First-principles data

Crystal  Symmetry  Theory  Result
OsSm$_3$  Pnma, orthorhombic  r²SCAN with the coupling to phonons  r2SCAN Sommerfeld coefficient 8.62 mJ/(mol K²)
AuTh$_2$  I4/mcm, tetragonal  r2SCAN meta-GGA  DOS at the Fermi level 1.14 per eV per atom